DFT results

According to r2SCAN+rVV10, Ag3InGa2Se6 (space group I-4, #82) (at 300 K) has a cubic anharmonic force as a percentage of the harmonic force at classical thermal displacements of 22, a 4ph percentage of the scattering rate of heat-carrying modes of 33 and a tunnelling contribution as a percentage of thermal conductivity of 39.